DFT results

Crystal, Symmetry, System, Method, Surface formation energy [J m⁻²]
BaCaTe4, I422, (112) surface, r2SCAN, 0.30
Ga5N2As2Sb, "R3m, no. 160", "(11-20) facet, 3.7 Å thick layer", r2SCAN, 0.07